DFT results

[r²SCAN] L21 SnCuNi2: occupied Cu d-band center = -3.05 eV